Computed values

r2SCAN gives La2Ni3Ga intermetallic in P6_3/mmc, hexagonal an interband part of Im ε(ω) at a photon energy of 0.5 eV of 60, an interband part of Im ε(ω) at a photon energy of 0.75 eV of 49, an interband part of Im ε(ω) at a photon energy of 1 eV of 52, an interband part of Im ε(ω) at a photon energy of 1.25 eV of 36, an interband part of Im ε(ω) at a photon energy of 1.5 eV of 28 and an interband part of Im ε(ω) at a photon energy of 2 eV of 23.